Computed values

C$_{12}$H$_{28}$Br$_{12}$Cu$_6$N$_4$Pb (No. 148) was studied in r²SCAN+rVV10 shifted to the HSE06 gap, where its onset of direct absorption at 1 per μm equals 3.96 eV, its computed onset above band gap equals 0.23 eV, its onset of direct absorption at 10 per μm equals 4.10 eV, its direct absorption at 589 nm equals 0.00 per μm and its efficiency of an ideal solar cell 0.5 μm thick by direct absorption equals 0.0 %.

lithium silver lead bromide (LiAgPbBr$_4$) (No. 74) was studied in r²SCAN+rVV10 shifted to the HSE06 gap, where its onset of direct absorption at 1 per μm equals 3.93 eV, its computed onset above band gap equals 0.16 eV, its onset of direct absorption at 10 per μm equals 4.25 eV, its direct absorption at 589 nm equals 0.00 per μm and its efficiency of an ideal solar cell 0.5 μm thick by direct absorption equals 0.1 %.